Crystal & Space group & Functional & Result \\
\hline
trigonal Ti$_{2}$RuAl & P3m1 & r2SCAN+SOC & unit-cell volume (4 atoms) 62.95 Å³ \\
monoclinic Bi$_{2}$ZnZrO$_{6}$ & P2$_{1}$ & r2SCAN+rVV10 & cell volume V (20 atoms) 274.2 Å³ \\